Within r²SCAN, VAuAl (P4/nmm) (remark: metallic, and in good metals electrons carry most of the heat) is found to have a K/G of 2.27, a speed of longitudinal sound waves of 4.38 km s⁻¹, a transverse acoustic velocity of 2.31 km s⁻¹, a Debye velocity of 2.58 km s⁻¹, a T_D of 309 K and a κ_L,min of 0.81 W/(m K).
Within r²SCAN, a neutral Al-on-Pt antisite in TaPtAl (F-43m) (24-atom cell) is found to have a total spin magnetic moment of the cell of 3 Bohr magnetons and a highest spin moment of any atom of 0.442 Bohr magnetons.